Computed values

Compound	Space group	Case	Method	Result
NiPt2Ag	R3m	-	DFT-r2SCAN	imaginary part of the dielectric constant due to interband transitions at 3 eV 12; imaginary part of the dielectric constant due to interband transitions at 5 eV 5.1
CsCl-type TmIr	-	-	DFT-r2SCAN	plasma energy 4.25 eV; Fermi-surface rms average of vF 5.91 ×10⁵ m/s; λ × ρ0 18.1 ×10⁻¹⁶ Ω m²; spin polarisation of the current 6 %
C6H11N7O4	P-1	-	r2SCAN+rVV10	energy above the convex hull 43 meV per atom; E_coh per atom 4.69 eV per atom; D_calc 1.74 g/cm3
CaMgSi	Pnma	holes	HSE06 with spin–orbit coupling	Seebeck coefficient (1e+18 cm⁻³ doping, 900 K) -19 μV/K; Seebeck coefficient (1e+19 cm⁻³ doping, 900 K) 68 μV/K; Seebeck coefficient (1e+20 cm⁻³ doping, 900 K) 194 μV/K; Seebeck coefficient (1e+21 cm⁻³ doping, 900 K) 95 μV/K
Ca5Cd3Br16	Cm	-	r2SCAN+rVV10	heat of formation -1.81 eV per atom
α-NaAlH4	-	neutral Na vacancy defect (Vac_Na), vs. pure elements, 60 atoms/cell	PET-OMat-S (machine-learned potential)	ΔEf 1.78 eV
NdZn (110) [Pm-3m]/hafnium oxide (100) [P42/nmc]	-	-	r2SCAN+rVV10	d_min (film–substrate) 2.39 angstrom; interface dipole 0.86 eV
Ag2BeSnS4	I-4	-	DFT-r2SCAN	heat of formation -0.55 eV per atom